According to r2SCAN, static, by perturbation theory, monoclinic Ti₃Ba₄Si₃O₁₆ in Cm has a static Kurtz–Perry coefficient d_KP of 3.84 pm/V and a maximum static nonlinear optical coefficient d over all directions for parallel polarisations of 5.35 pm/V.
At the PBEsol, static, by perturbation theory level, HBO2 in R3 shows a static Kurtz–Perry coefficient d_KP of 1.26 pm/V and a largest static nonlinear optical coefficient d for parallel polarisations of 1.81 pm/V.